Calculations on CoBe₂Si in I4/mmm, #139 with r2SCAN with the coupling to phonons yield a r2SCAN Sommerfeld coefficient of 7.04 mJ/(mol K²).
Calculations on Sc2TcBe in Fm-3m with r2SCAN with the coupling to phonons yield a r2SCAN Sommerfeld coefficient of 12.02 mJ/(mol K²).
Calculations on Hf₃Zr₃RuIn₂ in P6̄2m, #189 with r2SCAN with the coupling to phonons yield a r2SCAN Sommerfeld coefficient of 44.98 mJ/(mol K²).
With r2SCAN with the coupling to phonons, we obtain for zinc-blende PdH a r2SCAN Sommerfeld coefficient of 1.41 mJ/(mol K²).